DFT results

tetragonal HgCdSe₂ [P-4m2, #115], at 8 GPa by Stillinger-Weber (force field) => lowest optical phonon at the zone centre (negative if imaginary) 49.32 cm⁻¹
Mn3Si3O10 [C2/c] by r2SCAN+U => hole mass (along b) 11 m_e